Q: What does r²SCAN with spin–orbit coupling give for valence-band holes in monoclinic Ba<sub>2</sub>Bi<sub>2</sub>O<sub>5</sub> (space group P2<sub>1</sub>/c, #14)?
A: The Seebeck coefficient α for a doping density of 1e+18/cm³ at 600 K is 701 μV/K, the Seebeck coefficient α for a doping density of 1e+19/cm³ at 600 K is 504 μV/K, the Seebeck coefficient α for a doping density of 1e+20/cm³ at 600 K is 310 μV/K and the Seebeck coefficient α for a doping density of 1e+21/cm³ at 600 K is 138 μV/K.